Computed values

Pb4Zr3TiO12 (#1) by r²SCAN → electron self-trapping energy 0.57 eV, depth of the self-trapped electron's level 1.41 eV, self-trapping energy of an electron on a metal or metalloid 0.57 eV